Simulation summary

crystal & space group & system & theory & remark & result \\
\hline
InGa2Sn & P4/mmm & - & DFT (PBEsol) & doubtful & avg. Fermi velocity v$_F$ 11.05 10⁵ m/s \\
InGaAs$_2$ & Pmm2, No. 25 & - & WC & doubtful & avg. Fermi velocity v$_F$ 10.52 10⁵ m/s \\
ZrInSi$_2$ & P4/mmm, No. 123 & lattice fixed to that of ZrInAl$_2$ & DFT (PBEsol) & doubtful & avg. Fermi velocity v$_F$ 6.226 10⁵ m/s \\
AuB & P4/nmm, No. 129 & lattice fixed to that of IrB & TM & doubtful & avg. Fermi velocity v$_F$ 6.127 10⁵ m/s \\
LiZrPt$_2$ & P4/mmm, No. 123 & lattice fixed to that of LiNbPt$_2$ & hybrid DFT (HSE06) & doubtful & avg. Fermi velocity v$_F$ 8.127 10⁵ m/s \\
CaNiO$_2$ & P4/mmm, No. 123 & under 8 GPa pressure & DFT-LDA & doubtful & avg. Fermi velocity v$_F$ 2.439 10⁵ m/s; degree of spin polarisation around E$_F$ -45.71 %; max. atomic spin moment m$_s$ 0.339 μB \\
Nb$_2$CN & P3m1, No. 156 & - & DFT (r2SCAN) & doubtful & avg. Fermi velocity v$_F$ 3.428 10⁵ m/s \\
AgGa$_2$Ge & P4/mmm, No. 123 & - & DFT-LDA & doubtful & avg. Fermi velocity v$_F$ 11.24 10⁵ m/s \\
AgGaSn$_2$ & P4/mmm, No. 123 & - & r2SCAN+rVV10+SOC & doubtful & avg. Fermi velocity v$_F$ 9.307 10⁵ m/s \\
Lu2TeS & R3m & - & DFT (r2SCAN) & - & avg. Fermi velocity v$_F$ 3.491 10⁵ m/s \\
SrPdCd & P$\bar{6}$m2, No. 187 & - & DFT (r2SCAN) & doubtful & avg. Fermi velocity v$_F$ 6.648 10⁵ m/s \\
Ca$_2$AgIn & P4/mmm, No. 123 & - & DFT (r2SCAN) & doubtful & avg. Fermi velocity v$_F$ 5.343 10⁵ m/s \\
platinum monogermanide (PtGe) & P6$_3$/mmc, No. 194 & lattice fixed to that of NiGe & MS2 & doubtful & avg. Fermi velocity v$_F$ 11.50 10⁵ m/s \\
YNi & P6$_3$/mmc, No. 194 & - & hybrid DFT (HSE06) & doubtful & avg. Fermi velocity v$_F$ 7.025 10⁵ m/s \\
SrGe$_2$Bi & P4/mmm, No. 123 & - & DFT (PBEsol) & doubtful & avg. Fermi velocity v$_F$ 5.540 10⁵ m/s \\
WCo$_2$Ni & P4/mmm, No. 123 & - & BLYP & - & avg. Fermi velocity v$_F$ 2.408 10⁵ m/s \\
CaPtAs & P-6m2 & - & HSEsol & doubtful & avg. Fermi velocity v$_F$ 7.863 10⁵ m/s \\
Cu$_3$Li & Pm$\bar{3}$m, No. 221 & - & DFT-LDA & doubtful & avg. Fermi velocity v$_F$ 7.784 10⁵ m/s \\
hcp cobalt & - & +1% [1$\bar{1}$00] uniaxial strain & DFT (PBEsol) & doubtful & avg. Fermi velocity v$_F$ 3.458 10⁵ m/s \\
Hf$_2$GaC & R3m, No. 160 & under 4 GPa pressure & AM05 & - & avg. Fermi velocity v$_F$ 5.796 10⁵ m/s \\